{"formula": "M-type LuTaO4", "sg": "C2/c", "xc": "SevenNet-l3i5 (machine-learned potential)", "cell volume V [Å³]": 288.1, "number of atoms in the cell": 24}
{"formula": "cubic Li3Mn4CoNi4Ge4", "sg": "#215", "xc": "r²SCAN", "cell volume V (Z = 1) [Å³]": 195.7}
{"formula": "monoclinic Ag2HgGaF6 (silver mercury gallium fluoride)", "sg": "#12", "xc": "r²SCAN", "cell volume V [Å³]": 270.0, "number of atoms in the cell": 20}
{"formula": "alpha-MnMoO4", "sg": "#12", "xc": "r2SCAN+U", "cell volume V [Å³]": 690.2, "number of formula units Z": 8, "volume per atom [Å³]": 14.38}
{"formula": "triclinic Y4Si3H4Br4F10", "sg": "#2", "xc": "r²SCAN", "cell volume V [Å³]": 880.0, "number of atoms in the cell": 50}
{"formula": "monoclinic TiTa3B4 (titanium tantalum boride)", "sg": "#8", "xc": "r²SCAN", "cell volume V (16 atoms) [Å³]": 176.8}
{"formula": "monoclinic HfO2", "xc": "GGA-PBEsol", "cell volume V [Å³]": 137.0, "number of formula units Z": 4}
{"formula": "rhombohedral CsGeCl3", "sg": "R3m", "xc": "r2SCAN+rVV10", "cell volume V (hexagonal axes, 15 atoms) [Å³]": 461.4}